Computed values

intermetallic Mn$_2$Fe$_3$ (space group C2/c, monoclinic)
functional: r2SCAN
formation energy from the elements: 0.17 eV/atom

K2Pb(OH)6 (space group R-3), Cl on O's site, in equilibrium with the phases into which the crystal would decompose
functional: r²SCAN with HSE06 band edges
formation energy at the VBM for charge state +1: -0.94 eV
formation energy at the VBM for charge state -1: 5.43 eV